Simulation summary

Within r2SCAN meta-GGA, petalite (LiAlSi4O10) is found to have a unit-cell volume (Z = 2) of 427.5 Å³.
BeZn3S3Se (P3m1) was studied in DFT-LDA, where its unit-cell volume (8 atoms) equals 144.1 Å³.
BiSb2Te4 (R-3m, rhombohedral) was studied in r2SCAN+D4, where its unit-cell volume (hexagonal axes, Z = 3) equals 694.0 Å³ and its volume per atom equals 33.05 Å³.
Within DFT (PBEsol), Zr2NO (R-3m, rhombohedral) is found to have a unit-cell volume (hexagonal axes, Z = 3) of 142.0 Å³.
CsMgBeCl5 (P1, triclinic) was studied in PET-OMat-S (machine-learned potential), where its unit-cell volume (8 atoms) equals 250.9 Å³ and its volume per atom equals 31.36 Å³.
Ca2MgIr2 (P4/mbm, tetragonal) was studied in r2SCAN meta-GGA, where its unit-cell volume equals 213.8 Å³, its number of formula units Z equals 2 and its volume per atom equals 21.38 Å³.
Pb3HgTe4 (P4/mmm, tetragonal) was studied in PET-MAD-S 1.6 (machine-learned potential), where its unit-cell volume (Z = 1) equals 269.1 Å³.
Within r2SCAN+rVV10, LiSnS2 (P-3m1) is found to have a unit-cell volume of 77.64 Å³ and a number of atoms in the cell of 4.
Within r2SCAN meta-GGA, V6Mo5Si (Immm, orthorhombic) is found to have a unit-cell volume (24 atoms) of 337.7 Å³.
NaGeH3 (R3m, rhombohedral) was studied in r2SCAN meta-GGA, where its unit-cell volume (hexagonal axes) equals 225.6 Å³ and its number of atoms in the cell equals 15.
Within DFT (PBE), CdZn2O3 (I-4m2, tetragonal) is found to have a unit-cell volume (12 atoms) of 165.6 Å³ and a volume per atom of 13.80 Å³.
Within PET-MAD-S 1.6 (machine-learned potential), SrCdSi (I-4m2, tetragonal) is found to have a unit-cell volume (Z = 4) of 318.1 Å³.
Within DFT-LDA, HfSnS4 (I-4, tetragonal) (remark: doubtful: it relaxed to a cell whose proportions differ from the given one's by over 8%) is found to have a unit-cell volume of 303.9 Å³ and a number of formula units Z of 2.
In2SnF6 (C2/m) was studied in PET-OMat-S (machine-learned potential), where its unit-cell volume equals 362.2 Å³ and its number of formula units Z equals 2.
Within PBE+U, natalyite (NaVSi2O6) is found to have a unit-cell volume (Z = 4) of 447.6 Å³.
Within r2SCAN meta-GGA, LiMnZnAs2 (I-4, tetragonal) is found to have a unit-cell volume (Z = 4) of 392.6 Å³.
Within BEEF-vdW, CdMoTeO6 (P-421m) is found to have a unit-cell volume of 277.2 Å³ and a number of atoms in the cell of 18.
Within DFT (PBE), 2H delafossite CuInO2 is found to have a unit-cell volume of 113.8 Å³ and a number of formula units Z of 2.
Within r2SCAN+rVV10, C18H8CuF4N2O4 (P-1, triclinic) is found to have a unit-cell volume (Z = 2) of 745.9 Å³ and a volume per atom of 10.08 Å³.
Within DFT (PBE), Li2NbBiSe6 (R-3, rhombohedral) (remark: doubtful: it relaxed to a cell whose proportions differ from the given one's by over 8%) is found to have a unit-cell volume (hexagonal axes) of 737.4 Å³, a number of formula units Z of 3 and a volume per atom of 24.58 Å³.
α-cristobalite SiO2 (P41212) was studied in non-SCC DFTB (tight binding), where its unit-cell volume (12 atoms) equals 162.3 Å³.
Within MACE-MPA-0 (machine-learned potential), BaScAuTe3 (Cmcm) is found to have a unit-cell volume of 735.5 Å³ and a number of formula units Z of 4.
ZnNi4O6 (Cmcm) was studied in r2SCAN meta-GGA, where its unit-cell volume equals 401.3 Å³ and its number of formula units Z equals 4.
Within PET-OMat-S (machine-learned potential), PdSnSb2 (R3m, rhombohedral) is found to have a unit-cell volume (hexagonal axes, Z = 3) of 378.1 Å³.